cubic Laves phase TiCo2; AM05; unit cell volume 280.0 Å³; number of formula units Z 8; volume per atom 11.66 Å³
CuZn2F5 (Cmcm, No. 63); r2SCAN0; conventional cell volume 385.9 Å³; number of formula units Z 4